Calculated properties

Formula & Symmetry & Case & Functional & E$_{vac}$ − E$_F$ [eV] \\
\hline
MnRhPtAl & F-43m & (110) surface plane, 6.4 Å film & HLE17 & 5.02 \\
Sc$_3$Cu & Pnma & (210) surface plane & r²SCAN & 3.28 \\
GdNiSi$_2$ & Cmcm & (111) surface plane & r²SCAN & 4.14 \\
TiTa$_2$CN$_2$ & P6$_3$/mmc & (10-12) surface plane & r²SCAN & 4.38 \\